Within DFT (r2SCAN), Sc6Co5Rh in Cmmm, #65 is found to have a logarithmic derivative of the magnetic moment with respect to volume of 1.92 and an inverse volume compressibility of 106 GPa. C2H2N4O12 in P21/c, #14 (-1.2% biaxial strain in the (010) plane) was studied in DFT-LDA, where its calculated band-gap energy equals 3.97 eV. CaMnO2 in P4/mmm, #123 was studied in PBEsol+DMFT (remark: not the ground state), where its largest paramagnetic-state d-shell local moment at long times equals 4.473 μ_B and its largest instantaneous d-shell moment m_inst equals 4.537 μ_B. Fluorine substituting for oxygen in orthorhombic antiperovskite Ca3SiO in Pnma, #62 (in the growth that favours it most) was studied in r²SCAN with HSE06 band edges (remark: further charges may be stable), where its formation energy ΔE_f with the Fermi level at the center of the bandgap equals 0.54 eV.